Simulation summary

| Formula | Symmetry | Method | Remark | Result |
|---|---|---|---|---|
| Li₃KCs₂Se₃O₁₂ | Imm2 | DFT-HSE06 | - | volume of the unit cell (Z = 2) 805.0 Å³; volume per atom 19.17 Å³ |
| Al₂NiCo | Pmc2₁ | DFT-HSE06 | doubtful: it relaxed to a cell whose proportions differ from the given one's by over 8% | volume of the unit cell (Z = 2) 93.81 Å³ |
| zinc-blende BeSe | F-43m | SCAN | - | volume of the unit cell 137.1 Å³; number of atoms in the cell 8; volume per atom 17.14 Å³ |
| GaInSSe₂ | P3m1 | rev-vdW-DF2 | - | volume of the unit cell (5 atoms) 116.0 Å³ |